First-principles data

Q: What does DFT (r2SCAN) give for Au1 Ca1 In1 Mg1 [No. 38]?
A: The stiffness matrix element C$_{11}$ is 78.8 GPa, the stiffness matrix element C$_{12}$ is 56.3 GPa, the stiffness matrix element C$_{13}$ is 31.2 GPa, the stiffness matrix element C$_{22}$ is 75.4 GPa, the stiffness matrix element C$_{23}$ is 48.3 GPa and the stiffness matrix element C$_{33}$ is 82.2 GPa.